First-principles data

[DFT (r2SCAN)] intermetallic Sc6CoNi (space group No. 65) (remark: doubtful; another spin order may be lower): magnetic moment = 4.50 μB per formula unit
[r2SCAN+rVV10] Tl3(CO3)F (space group No. 160): total spin moment = 0.00 μB/formula unit
[DFT (r2SCAN)] intermetallic GdGa (space group No. 63): magnetic moment = 7.7 μB/formula unit
[hybrid DFT (HSE06)] francium copper chloride (Fr2CuCl5) (space group No. 123) (remark: doubtful: the k-mesh, or the interpolation on it, may be too coarse; another spin order may be lower): net magnetic moment = 1.50 μB per formula unit